First-principles data

According to r2SCAN+U, WO2F in C2/c has a CV at 50 K of 12.8 J/(mol K), a CV at 100 K of 35.2 J/(mol K), a CV at 200 K of 63.2 J/(mol K), a CV at 298 K of 77.2 J/(mol K), a CV at 600 K of 92.4 J/(mol K) and a CV at 1000 K of 96.8 J/(mol K).
According to r2SCAN, Fe3AlC in R-3m has a CV at 50 K of 14.5 J/(mol K), a CV at 100 K of 49.0 J/(mol K), a CV at 200 K of 85.0 J/(mol K), a CV at 298 K of 101.0 J/(mol K), a CV at 600 K of 117.0 J/(mol K) and a CV at 1000 K of 122.0 J/(mol K).
At the r2SCAN level, K2Ti(IO3)6 in R-3 shows a CV at 50 K of 135 J/(mol K), a CV at 100 K of 275 J/(mol K), a CV at 200 K of 440 J/(mol K), a CV at 298 K of 526 J/(mol K), a CV at 600 K of 624 J/(mol K) and a CV at 1000 K of 653 J/(mol K).
At the r2SCAN+U level, BaNi2(AsO4)2 in R-3 shows a CV at 50 K of 43 J/(mol K), a CV at 100 K of 108 J/(mol K), a CV at 200 K of 194 J/(mol K), a CV at 298 K of 242 J/(mol K), a CV at 600 K of 296 J/(mol K) and a CV at 1000 K of 313 J/(mol K).
At the r2SCAN level, Ba2IrO6 in P63mc shows a CV at 50 K of 55.8 J/(mol K), a CV at 100 K of 100.8 J/(mol K), a CV at 200 K of 153.0 J/(mol K), a CV at 298 K of 181.8 J/(mol K), a CV at 600 K of 211.5 J/(mol K) and a CV at 1000 K of 219.6 J/(mol K).
At the r2SCAN level, Sc2Ni2Sn in P4/mbm shows a CV at 50 K of 36.0 J/(mol K), a CV at 100 K of 82.5 J/(mol K), a CV at 200 K of 111.5 J/(mol K), a CV at 298 K of 118.5 J/(mol K), a CV at 600 K of 123.0 J/(mol K) and a CV at 1000 K of 124.0 J/(mol K).
At the r2SCAN+U+rVV10 level, MnCr2O8 in P-3 shows a CV at 50 K of 28 J/(mol K), a CV at 100 K of 77 J/(mol K), a CV at 200 K of 150 J/(mol K), a CV at 298 K of 191 J/(mol K), a CV at 600 K of 244 J/(mol K) and a CV at 1000 K of 262 J/(mol K).
According to r2SCAN+rVV10, sulvanite-type copper tantalum telluride (Cu3TaTe4) has a CV at 50 K of 80.0 J/(mol K), a CV at 100 K of 146.4 J/(mol K), a CV at 200 K of 183.2 J/(mol K), a CV at 298 K of 192.0 J/(mol K), a CV at 600 K of 197.6 J/(mol K) and a CV at 1000 K of 199.2 J/(mol K).
In experiments on TaN (phase not stated), the heat capacity is 41.9 J/(mol K) (298.15 K). According to r2SCAN, theta-tantalum mononitride (TaN) has a CV at 50 K of 3.4 J/(mol K), a CV at 100 K of 13.6 J/(mol K), a CV at 200 K of 28.4 J/(mol K), a CV at 298 K of 37.0 J/(mol K), a CV at 600 K of 46.0 J/(mol K) and a CV at 1000 K of 48.4 J/(mol K).
According to r2SCAN+rVV10, Pt2Te3 in R-3m has a CV at 50 K of 50.5 J/(mol K), a CV at 100 K of 94.0 J/(mol K), a CV at 200 K of 115.5 J/(mol K), a CV at 298 K of 120.5 J/(mol K), a CV at 600 K of 123.5 J/(mol K) and a CV at 1000 K of 124.5 J/(mol K).
According to r2SCAN, CuCrZrS4 in Cm has a CV at 50 K of 36.4 J/(mol K), a CV at 100 K of 87.5 J/(mol K), a CV at 200 K of 140.0 J/(mol K), a CV at 298 K of 157.5 J/(mol K), a CV at 600 K of 170.1 J/(mol K) and a CV at 1000 K of 172.9 J/(mol K).
According to r2SCAN, CaCu3Ga2Ta2O12 in Pn-3 has a CV at 50 K of 48 J/(mol K), a CV at 100 K of 152 J/(mol K), a CV at 200 K of 304 J/(mol K), a CV at 298 K of 384 J/(mol K), a CV at 600 K of 464 J/(mol K) and a CV at 1000 K of 486 J/(mol K).
At the r2SCAN level, MgSe2O7 in P-1 shows a CV at 50 K of 36 J/(mol K), a CV at 100 K of 81 J/(mol K), a CV at 200 K of 144 J/(mol K), a CV at 298 K of 178 J/(mol K), a CV at 600 K of 223 J/(mol K) and a CV at 1000 K of 239 J/(mol K).
At the r2SCAN+U level, A-site-ordered perovskite TmCu3Fe4O12 in Im-3 shows a CV at 50 K of 50 J/(mol K), a CV at 100 K of 144 J/(mol K), a CV at 200 K of 296 J/(mol K), a CV at 298 K of 380 J/(mol K), a CV at 600 K of 462 J/(mol K) and a CV at 1000 K of 486 J/(mol K).
According to r2SCAN, Sr7Sn(BO3)6 in R-3 has a CV at 50 K of 112 J/(mol K), a CV at 100 K of 272 J/(mol K), a CV at 200 K of 448 J/(mol K), a CV at 298 K of 544 J/(mol K), a CV at 600 K of 691 J/(mol K) and a CV at 1000 K of 752 J/(mol K).
According to r2SCAN, Li4Ca2MgSi2N6 in C2/m has a CV at 50 K of 15 J/(mol K), a CV at 100 K of 69 J/(mol K), a CV at 200 K of 184 J/(mol K), a CV at 298 K of 256 J/(mol K), a CV at 600 K of 336 J/(mol K) and a CV at 1000 K of 360 J/(mol K).